SCAN run on IrGa2 in Fm-3m finished: unit-cell volume = 197.9 Å³, number of atoms in the cell = 12
r2SCAN run on Pd2PtGa in P4/mmm finished: unit-cell volume (4 atoms) = 58.96 Å³
PBEsol+D3(BJ) run on NaAg4Br5 in I4/mmm finished: unit-cell volume (Z = 2) = 449.1 Å³
r2SCAN run on MgTi2Pt2 in Immm finished: unit-cell volume = 168.9 Å³, number of atoms in the cell = 10
PET-OMat-S (machine-learned potential) run on In3GaSb4 in I-42m finished: unit-cell volume = 557.2 Å³, number of formula units Z = 2
PBEsol run on Ba6Zn2HgIn3 in Immm finished: unit-cell volume (Z = 2) = 832.9 Å³, volume per atom = 34.71 Å³
HSEsol run on AgGaCl4 in I-4 finished: unit-cell volume (Z = 2) = 345.7 Å³
r2SCAN run on Lu4Ir2AgAuC2 in I4/mmm finished: unit-cell volume (Z = 2) = 360.8 Å³, volume per atom = 18.04 Å³
PBEsol run on Zn3ZrTi2N6 in P31m finished: unit-cell volume (12 atoms) = 131.8 Å³
r2SCAN run on BaPd2P2 in P4/mmm finished: unit-cell volume = 104.8 Å³, number of formula units Z = 1
MEAM (force field) run on TiNiAl2 in I4/mmm (remark: doubtful: it relaxed to a cell whose proportions differ from the given one's by over 8%) finished: unit-cell volume = 120.1 Å³, number of formula units Z = 2
PBEsol run on La2CuZn in Fm-3m finished: unit-cell volume = 386.9 Å³, number of formula units Z = 4
PBEsol run on Hf2Zr2CN in Cmmm finished: unit-cell volume = 190.1 Å³, number of formula units Z = 2
MEAM (force field) run on NiFe2Co in I4/mmm (remark: doubtful: it relaxed to a cell whose proportions differ from the given one's by over 8%) finished: unit-cell volume = 92.25 Å³, number of formula units Z = 2
revPBE+D3 run on cotunnite-type SnCl2 finished: unit-cell volume = 309.5 Å³, number of formula units Z = 4
PBEsol run on T1-phase NaNbO3 finished: unit-cell volume = 470.8 Å³, number of formula units Z = 8